{"formula": "Mg5PdIn2Ga2", "sg": "#127", "xc": "r²SCAN", "perceptual lightness L*": 92, "a*": -2, "CIELAB b* (+ yellow, − blue)": 6, "chroma (C*_ab)": 6}
{"formula": "LaRh2Pd3", "sg": "Cmmm", "xc": "r²SCAN", "perceptual lightness L*": 83, "a*": -1, "CIELAB b* (+ yellow, − blue)": 5, "chroma (C*_ab)": 5}
{"formula": "Sc6AsP2Te3", "sg": "#12", "xc": "r²SCAN", "perceptual lightness L*": 64, "a*": 2, "CIELAB b* (+ yellow, − blue)": 0.00, "chroma (C*_ab)": 2}
{"formula": "CaCu4Si2", "sg": "#140", "xc": "r²SCAN", "perceptual lightness L*": 71, "a*": -1, "CIELAB b* (+ yellow, − blue)": -4, "chroma (C*_ab)": 4}
{"formula": "PbTa3S6", "sg": "#193", "xc": "r²SCAN", "perceptual lightness L*": 63, "a*": 5, "CIELAB b* (+ yellow, − blue)": -1, "chroma (C*_ab)": 5}
{"formula": "Ca4Ni2RhC5", "sg": "#12", "xc": "r²SCAN", "perceptual lightness L*": 68, "a*": 2, "CIELAB b* (+ yellow, − blue)": 5, "chroma (C*_ab)": 5}
{"formula": "Sr5Ga6", "sg": "#65", "xc": "r²SCAN", "perceptual lightness L*": 72, "a*": 3, "CIELAB b* (+ yellow, − blue)": 0.00, "chroma (C*_ab)": 3}
{"formula": "Pd6Cu2Zn", "sg": "C2/m", "xc": "r²SCAN", "perceptual lightness L*": 84, "a*": 1, "CIELAB b* (+ yellow, − blue)": 3, "chroma (C*_ab)": 3}
{"formula": "Pd3Te2Se2", "sg": "#12", "xc": "r²SCAN", "perceptual lightness L*": 87, "a*": 0.00, "CIELAB b* (+ yellow, − blue)": 2, "chroma (C*_ab)": 2}
{"formula": "BaPtAg2In4", "sg": "#166", "xc": "r²SCAN", "perceptual lightness L*": 83, "a*": 1, "CIELAB b* (+ yellow, − blue)": 4, "chroma (C*_ab)": 4}
{"formula": "Fe3Rh4Si", "sg": "#139", "xc": "r²SCAN", "perceptual lightness L*": 78, "a*": 1, "CIELAB b* (+ yellow, − blue)": -2, "chroma (C*_ab)": 2}
{"formula": "ScB9N", "sg": "#166", "xc": "r²SCAN", "perceptual lightness L*": 56, "a*": -9, "CIELAB b* (+ yellow, − blue)": -7, "chroma (C*_ab)": 11}